DFT results

crystal & space group & case & theory & remark & result \\
\hline
CsMgH$_{3}$ & R-3m, #166 & V$_{\mathrm{H}}$ defect, site 18h at 0.14 0.86 0.56 & HSE06 & further charges may be stable & transition level above valence band (+1/0) 2.89 eV; transition level below conduction band (+1/0) 0.79 eV \\
InVO$_{4}$ (indium vanadate) & Cmcm, #63 & Sn$_{\mathrm{In}}$ defect & r2SCAN with HSE06 band edges & - & transition level above valence band (+1/0) 3.81 eV; transition level below conduction band (+1/0) 0.90 eV; transition level above valence band (0/-1) 3.91 eV; transition level below conduction band (0/-1) 0.80 eV \\